In3TaSe4 (I-43m) by DFT-HSE06 => calculated direct gap E_g^dir 2.18 eV
sodium dithiophosphate (Cmc2_1) by DFT-HSE06 => calculated direct gap E_g^dir 4.47 eV